DFT results

crystal & symmetry & functional & result \\
\hline
lithium perchlorate & No. 62 & GGA-PBE & unit cell volume (Z = 4) 306.7 Å³; volume per atom 12.78 Å³ \\
ordered RbBa$_{0.5}$Ca$_{0.5}$F$_3$ & No. 4 & r²SCAN & unit cell volume (20 atoms) 402.4 Å³ \\
In$_3$GaTe$_2$Se$_2$ & No. 160 & HSE06+D3 & volume of the unit cell (hexagonal axes) 767.6 Å³; number of formula units Z 3; volume per atom 31.98 Å³ \\
PbZr$_2$CGe$_2$ & No. 119 & GGA-PBEsol & volume of the conventional unit cell 262.4 Å³; number of atoms in the cell 12 \\